Calculated properties

LiNi2Fe3O4(BO3)2 (Pbam) | r²SCAN+U | unit cell volume: 340.9 Å³ | number of formula units Z: 2
Pt2AgGa2 (P-3m1) | PBEsol | cell volume: 84.43 Å³ | number of atoms in the cell: 5
B8FeMn (P2/m, No. 10) | HSEsol | volume of the conventional unit cell: 69.61 Å³ | number of formula units Z: 1
HN2P (P212121, No. 19) | PBEsol | volume of the conventional unit cell: 154.2 Å³ | number of formula units Z: 4 | volume per atom: 9.636 Å³
La2AuGe (Amm2) | PET-OMat-S (machine-learned potential) | unit cell volume (Z = 2): 223.7 Å³
GeTiO3 (Amm2) | PBE | unit cell volume (Z = 2): 126.4 Å³
CdSSe2Zn2 (Cm, No. 8) | Stillinger-Weber (force field) | volume of the unit cell: 280.3 Å³ | number of atoms in the cell: 12
InLi2Pt (F-43m, No. 216) | r2SCAN | unit cell volume: 254.7 Å³ | number of formula units Z: 4
Br6CaTh (C2/m, No. 12) | r²SCAN+D3(BJ) | cell volume V (16 atoms): 570.4 Å³ | volume per atom: 35.65 Å³
AlB2 (aluminum diboride) (P6/mmm, No. 191) | PBEsol | unit cell volume (3 atoms): 25.37 Å³
Ge2SiC (P3m1) | LDA | volume of the conventional unit cell: 62.23 Å³ | number of formula units Z: 1
AlIn3Sb4 (P-43m, No. 215) | LDA | unit cell volume: 257.0 Å³ | number of formula units Z: 1
orthorhombic magnesium silicon nitride (Pna21, No. 33) | PBE+D3(BJ) | cell volume: 169.0 Å³ | number of atoms in the cell: 16
Al5Zn (P63/mmc, No. 194) | PBEsol | cell volume V: 190.4 Å³ | number of atoms in the cell: 12
Y2Te3 (yttrium sesquitelluride) (Fddd, No. 70) | r2SCAN | cell volume: 2833 Å³ | number of formula units Z: 16
MgO (magnesia) (Fm-3m, No. 225) | WC | volume of the unit cell (Z = 4): 75.12 Å³ | volume per atom: 9.390 Å³
GeSnO4 (F-43m) | r2SCAN | unit-cell volume (24 atoms): 592.7 Å³
CdO2Zn (P4/mmm, No. 123) | PBEsol | unit cell volume: 45.90 Å³ | number of formula units Z: 1
Al7MnN16Ti8 (P-1, No. 2) | r2SCAN | unit cell volume (32 atoms): 289.3 Å³ | volume per atom: 9.040 Å³
CuF2 (cupric fluoride) (Cmce, No. 64) | LDA (remark: not the ground state; doubtful) | conventional cell volume: 128.6 Å³ | number of formula units Z: 4 | volume per atom: 10.72 Å³
Cu8O16Sr7Y (I4/mmm, No. 139) | r²SCAN+U | unit cell volume: 834.6 Å³ | number of atoms in the cell: 64 | volume per atom: 13.04 Å³
I2La2Pb (P-3m1, No. 164) | r²SCAN+rVV10 | unit cell volume: 203.0 Å³ | number of formula units Z: 1 | volume per atom: 40.59 Å³
WTeO6 (P4cc) | PET-OMAD-S (machine-learned potential) | cell volume V (16 atoms): 217.3 Å³
Pb2Pd (I4/mcm, No. 140) | LDA | unit cell volume (12 atoms): 271.8 Å³
BiF12O4Sb3 (P1, No. 1) | HSE06+D3 | conventional cell volume (20 atoms): 279.8 Å³
YLu2F3Br6 (C2/m) | r²SCAN+D3(BJ) | unit cell volume: 665.2 Å³ | number of atoms in the cell: 24 | volume per atom: 27.72 Å³
HfSe2Te2Zr (Cm, No. 8) | rVV10 | unit-cell volume: 344.0 Å³ | number of formula units Z: 2
Ta4WMo (Amm2) | r2SCAN | volume of the conventional unit cell: 206.0 Å³ | number of formula units Z: 2 | volume per atom: 17.17 Å³
BaRh2S6 (P-31m, No. 162) | PBEsol | unit-cell volume (Z = 1): 182.5 Å³
Mg3GeO (Pm-3m) | r²SCAN0 | conventional cell volume: 72.44 Å³ | number of formula units Z: 1
LiCu2Ni (P4/mmm) | PBEsol | cell volume (4 atoms): 43.97 Å³ | volume per atom: 10.99 Å³
NNiSi2SrZn (F222, No. 22) | PBEsol | unit cell volume (Z = 4): 367.1 Å³